DFT results

HSE06 run on AlFeSe4Sr [P4/nbm] finished: volume of the unit cell (Z = 2) = 381.0 Å³, volume per atom = 27.22 Å³
r2SCAN run on NiPdGaAl [F-43m] finished: volume of the unit cell = 210.4 Å³, number of atoms in the cell = 16, volume per atom = 13.15 Å³
r2SCAN run on CuSr [Pm-3m] finished: volume of the unit cell (Z = 1) = 52.69 Å³
r²SCAN+rVV10 run on Mg2SnSiAs4 [I-4] finished: volume of the unit cell = 403.0 Å³, number of atoms in the cell = 16
PET-OMat-S (machine-learned potential) run on Zr2BTe [R-3m] finished: volume of the unit cell (hexagonal axes) = 233.9 Å³, number of formula units Z = 3
MACE-MPA-0 (machine-learned potential) run on Sr2CdBiSb [Cmc21] finished: volume of the unit cell = 689.5 Å³, number of formula units Z = 4
PBE+D3 run on GdRh2Si2 [I4/mmm] finished: volume of the unit cell (Z = 2) = 161.1 Å³
r2SCAN run on CGaZr3 [Cmcm] finished: volume of the unit cell (Z = 4) = 356.8 Å³
PBEsol run on GaLiS2 [I-42d] (remark: doubtful: two programs disagree under PBEsol) finished: volume of the unit cell (16 atoms) = 322.1 Å³, volume per atom = 20.13 Å³
r²SCAN+rVV10 run on C26H24Cl2CoN8O10S2 [P-1] finished: volume of the unit cell (Z = 1) = 747.5 Å³, volume per atom = 10.24 Å³
r2SCAN run on B1 MgSe finished: volume of the unit cell = 163.1 Å³, number of atoms in the cell = 8
PET-MAD-S 1.6 (machine-learned potential) run on KLiBe2Sb2 [P-3m1] finished: volume of the unit cell = 130.6 Å³, number of formula units Z = 1, volume per atom = 21.77 Å³
TM run on α-Ti finished: volume of the unit cell (2 atoms) = 34.28 Å³
r²SCAN+D4 run on F6Hg3Se2Ti [P-3m1] finished: volume of the unit cell = 232.7 Å³, number of atoms in the cell = 12
MACE-MPA-0 (machine-learned potential) run on Al3As3Ga4Sb4 [R3m] finished: volume of the unit cell (hexagonal axes) = 1138 Å³, number of formula units Z = 3
rVV10 run on LaNbO6Pb2 [Pmm2] finished: volume of the unit cell (10 atoms) = 177.6 Å³
r2SCAN run on half-Heusler MnIrSb [F-43m] finished: volume of the unit cell (12 atoms) = 228.6 Å³
PET-OMat-S (machine-learned potential) run on TiTaCo3Ni [R3m] finished: volume of the unit cell (hexagonal axes, Z = 3) = 224.6 Å³
r2SCAN run on Li2CdSnS4 [Pmn21] finished: volume of the unit cell (Z = 2) = 365.1 Å³
PBE run on hexagonal Mg2Ni [P6222] finished: volume of the unit cell (Z = 6) = 309.4 Å³
r²SCAN+rVV10 run on La4SbS3 [Pmmm] finished: volume of the unit cell = 221.8 Å³, number of atoms in the cell = 8
r²SCAN+D3(BJ)-ATM run on TiSnTe4 [P2/m] finished: volume of the unit cell (6 atoms) = 183.2 Å³
MACE-MPA-0 (machine-learned potential) run on Ga4NAs3 [R3m] finished: volume of the unit cell (hexagonal axes, 24 atoms) = 496.3 Å³
PET-OMAD-S (machine-learned potential) run on C15 MgZn2 finished: volume of the unit cell (24 atoms) = 381.2 Å³